Compound & Space group & Method & Result \\
\hline
Ba₂Rb₂PI₃ & R3̄m, #166 & r2SCAN+rVV10 & total spin moment 0.00 μB per formula unit \\
B20 manganese silicide & - & AM05 & magnetic moment 0.89 μB/formula unit \\
SnCo₂MgO₆ & Amm2, #38 & DFT-r2SCAN & magnetic moment 0.00 μB per formula unit \\
CaBa₂As₂ & Cmcm, #63 & r2SCAN+rVV10 & net moment per formula unit 0.00 μB \\